First-principles data

[r2SCAN+rVV10] BiErS3 (Pnma): unit cell volume (20 atoms) = 487.6 Å³
[r2SCAN+rVV10] C10H17NO (P-1): unit cell volume (58 atoms) = 448.9 Å³
[optPBE-vdW] Al10Ga2As3P5Sb4 (Cm): unit cell volume = 1186 Å³, number of atoms in the cell = 48
[r2SCAN+SOC] SnZnAu2Sr (I-4m2): unit cell volume = 230.6 Å³, number of atoms in the cell = 10
[PET-OMAD-S (machine-learned potential)] Ga2ZrMg (P4/mmm): unit cell volume (4 atoms) = 70.01 Å³, volume per atom = 17.50 Å³
[r2SCAN] LuY2La3O9 (P3m1): unit cell volume (Z = 1) = 222.3 Å³
[PET-OMAD-S (machine-learned potential)] Au4PdCa5 (P4/mmm): unit cell volume = 223.7 Å³, number of formula units Z = 1
[HSE06] AuSr2 (P-3m1): unit cell volume = 129.5 Å³, number of atoms in the cell = 3
[r2SCAN] VTi47Ge47B (Pm): unit cell volume (96 atoms) = 1517 Å³
[PBEsol] Pt4GeSi (P-6): unit cell volume = 266.3 Å³, number of atoms in the cell = 18, volume per atom = 14.80 Å³
[vdW-DF3-opt2] Hf2CrAg (P4/mmm): unit cell volume (4 atoms) = 71.40 Å³
[r2SCAN+rVV10] AuSrTeF (Cmme): unit cell volume = 371.2 Å³, number of formula units Z = 4
[r2SCAN] TaCoNiGa (F-43m) (remark: doubtful: a missing or small moment may come from starting with too little spin, or none): unit cell volume (16 atoms) = 205.6 Å³
[r2SCAN] AlAgCl3Br (P1): unit cell volume (6 atoms) = 178.4 Å³
[PET-OMat-S (machine-learned potential)] WTaS5 (C2/c): unit cell volume = 611.5 Å³, number of atoms in the cell = 28
[PBEsol] Ru3V5 (Cmmm): unit cell volume = 207.7 Å³, number of formula units Z = 2
[PBEsol] Mg3S2Se (P3m1): unit cell volume = 284.2 Å³, number of atoms in the cell = 12
[Stillinger-Weber (force field)] Zn4Hg2Cd2Se5S3 (Pm): unit cell volume = 385.3 Å³, number of formula units Z = 1, volume per atom = 24.08 Å³
[r2SCAN+rVV10] LiBeB5As (P21/c): unit cell volume (Z = 4) = 300.2 Å³, volume per atom = 9.380 Å³
[r2SCAN+U] PuZn2TlCl8 (R-3): unit cell volume (hexagonal axes) = 994.3 Å³, number of formula units Z = 3
[r2SCAN+D4] LaOCl (P4/nmm): unit cell volume = 116.3 Å³, number of atoms in the cell = 6, volume per atom = 19.38 Å³
[r2SCAN] PdSrBN (P4/nmm): unit cell volume (8 atoms) = 118.5 Å³, volume per atom = 14.81 Å³
[r2SCAN] PdCm4O7 (P-1): unit cell volume = 352.3 Å³, number of atoms in the cell = 24
[PBE] FeAuOSe (Cmme): unit cell volume (16 atoms) = 270.9 Å³